lanthanum fluoride molybdate (LaMoO4F) (P21/c) by r2SCAN -> pressure coefficient of the band gap dE_g/dP 5.9 meV/GPa, calculated V(dE_g/dV) -0.41 eV, calculated volume deformation potential of the minimum direct band gap -0.67 eV, bulk modulus of elasticity 70.0 GPa